Within r2SCAN meta-GGA, CaMgMo2N6 (P1, triclinic) is found to have a maximum first-shell bond length around calcium of 2.644 Å.